First-principles data

formula	symmetry	theory	valence band edge splitting ΔE_v between spin channels [eV]	CBM offset between the two spin channels [eV]
Rb2Pa2S5	Cmce	r²SCAN+rVV10	1.70	0.04
LiEuBS3	Pnma	r2SCAN	2.07	0.22
triclinic Bi2MnCrO6 (bismuth manganese chromium oxide)	#1	r²SCAN+U	1.00	1.51